Calculated properties

bcc As was studied in AM05, where its volume of the conventional unit cell (2 atoms) equals 35.84 Å³.
CsHf25C20Sb10 (C2/m) was studied in r2SCAN+rVV10, where its volume of the conventional unit cell equals 2062 Å³, its number of atoms in the cell equals 112 and its volume per atom equals 18.41 Å³.
ZrNbC (R3m) was studied in LDA, where its volume of the conventional unit cell (hexagonal axes, 9 atoms) equals 133.9 Å³.
Within vdW-DF-cx, La2Se2S (P-3m1) (remark: doubtful: it relaxed to a cell whose proportions differ from the given one's by over 8%) is found to have a volume of the conventional unit cell (5 atoms) of 138.8 Å³.
Zr3MoVRuSi3 (Pm) was studied in r2SCAN, where its volume of the conventional unit cell equals 148.0 Å³ and its number of atoms in the cell equals 9.
PbCuTe2O7 (Pbcm) was studied in r2SCAN+U, where its volume of the conventional unit cell (44 atoms) equals 599.7 Å³.
Within PET-OMat-S (machine-learned potential), FeB (I4_1/amd) is found to have a volume of the conventional unit cell of 127.6 Å³, a number of formula units Z of 8 and a volume per atom of 7.975 Å³.
Within r2SCAN, Y4GaN3 (P6_3/mmc) is found to have a volume of the conventional unit cell (Z = 2) of 275.0 Å³.
MnNbSe5 (P21/m) was studied in r2SCAN+rVV10, where its volume of the conventional unit cell (Z = 2) equals 307.7 Å³ and its volume per atom equals 21.98 Å³.
Ba5Au4Te3 (P-3m1) was studied in r2SCAN+rVV10, where its volume of the conventional unit cell (Z = 1) equals 422.4 Å³ and its volume per atom equals 35.20 Å³.
Zn2TeO5 (C2/c) was studied in r2SCAN, where its volume of the conventional unit cell equals 357.4 Å³ and its number of formula units Z equals 4.
Within MACE-MPA-0 (machine-learned potential), La2AsTe (P6_3/mmc) is found to have a volume of the conventional unit cell of 257.4 Å³ and a number of formula units Z of 2.
Heusler TiFe2Sn (Fm-3m) was studied in r2SCAN, where its volume of the conventional unit cell equals 215.4 Å³ and its number of formula units Z equals 4.
PbSnO3 (P4mm) was studied in LDA, where its volume of the conventional unit cell (5 atoms) equals 66.65 Å³.
SrCoO3 (Cmc21) was studied in r2SCAN+U, where its volume of the conventional unit cell equals 456.4 Å³ and its number of atoms in the cell equals 40.
ThRuP (P-6m2) was studied in r2SCAN+rVV10, where its volume of the conventional unit cell (3 atoms) equals 58.86 Å³.